Simulation summary

BeHgCdTe3 (Imm2) was studied in DFT-PBEsol, where its effective mass of electrons equals 0.07 m₀.
1T-HfS2 (P-3m1) was studied in DFT (LDA), where its effective mass of electrons equals 0.56 m₀.
Within r2SCAN+rVV10, aluminum monoselenide (AlSe) (R-3m) is found to have an effective mass of electrons of 0.45 m₀.
Within DFT (LDA), orthorhombic potassium aluminate (ε_biax = -1.6% in the (001) plane) is found to have an effective mass of electrons of 0.44 m₀.
Within OFR2, RbCsCaH4 (I4mm) is found to have an effective mass of electrons of 0.77 m₀.
Within DFT-HSE06, BaSbO3 (C2/m) (+1.5% uniaxial strain along [001]) (remark: doubtful) is found to have an effective mass of electrons of 0.28 m₀.
Within mBJ, calcium orthogermanate (Ca2GeO4) (Pbam) is found to have an effective mass of electrons of 0.54 m₀.
Pb3GeBr8 (R-3m) was studied in r2SCAN+rVV10, where its effective mass of electrons equals 0.55 m₀.
C13H12HgN8 (P-1) was studied in r2SCAN+rVV10, where its effective mass of electrons equals 8.50 m₀.
Within DFT-r2SCAN, Sb7O5F11 (C2) is found to have an effective mass of electrons of 2.70 m₀.
C8H7BrClNO (P2_1/c) was studied in r2SCAN+rVV10, where its effective mass of electrons equals 3.40 m₀.
Within rSCAN, NaTaAs2 (I-42d) is found to have an effective mass of electrons of 0.79 m₀.
Rb3(B12H12)Br (R-3m) was studied in DFT-r2SCAN, where its effective mass of electrons equals 0.44 m₀.
Li2LaCeSe4 (P2/m) was studied in r2SCAN+rVV10, where its effective mass of electrons equals 0.75 m₀.
Experimentally, unstrained Sb2Se3 (Pnma) has an electron mass of 2.2 m_e. orthorhombic Sb2Se3 (Pnma) (+1.5% shear strain between [001] and [010]) was studied in HSE06+D3, where its effective mass of electrons equals 0.30 m₀.
Within DFT-PBEsol, CsRbMgSe2 (I-4m2) is found to have an effective mass of electrons of 0.23 m₀.
SiS2-type beryllium chloride was studied in r2SCAN+rVV10, where its effective mass of electrons equals 0.62 m₀.
RbSnVBr6 (P312) was studied in r2SCAN+U+rVV10, where its effective mass of electrons equals 49.00 m₀.
Rb3Dy2HoO6 (C2/m) was studied in DFT-r2SCAN, where its effective mass of electrons equals 0.58 m₀.
Sr2CdO2Br2 (C2/m) was studied in DFT (LDA), where its effective mass of electrons equals 0.35 m₀.
Within DFT-r2SCAN, Ag4TeO5 (I4/m) is found to have an effective mass of electrons of 0.42 m₀.
Within r2SCAN+rVV10, RbAgPuTe3 (Cmcm) is found to have an effective mass of electrons of 6.30 m₀.
Within DFT-r2SCAN, Pb3CdSeTe3 (Cm) is found to have an effective mass of electrons of 0.20 m₀.
CsTl4Cl5 (Immm) was studied in r2SCAN+rVV10, where its effective mass of electrons equals 0.55 m₀.